Computed values

| Formula | Space group | Functional | Remark | Calculated energy gap [eV] | lab value |
|---|---|---|---|---|---|
| Tl2HgSiS4 | I-42m | HSE06 | - | 1.70 | - |
| Mg4P6N12Te | No. 160 | HSE06 | - | 5.46 | - |
| wurtzite aluminium nitride | No. 186 | DD-RSH-CAM | - | 6.47 | band gap = 6.2 eV (adamantine, 300 K) |
| Cs3US4 | No. 13 | HSE06 | - | 2.45 | - |
| Ca2RuB10 | No. 55 | r2SCAN | - | 0.00 | - |
| TcAs4 | P-1 | HSE06 | - | 0.95 | - |
| Ce(CN2)F | Cmcm | r2SCAN | - | 0.94 | - |
| Hf4CuIn | P4/mmm | r2SCAN | - | 0.00 | - |
| Pd3SeS5 | R3 | HSE06+D3(BJ) | - | 0.00 | - |
| Rb3KMg2Sn2 | No. 6 | HSE06 | - | 0.44 | - |
| Tb(SeO3)F | P21/m | HSE06 | 4f levels left out | 5.49 | - |
| Al6TeO12 | No. 2 | HSE06 | - | 4.40 | - |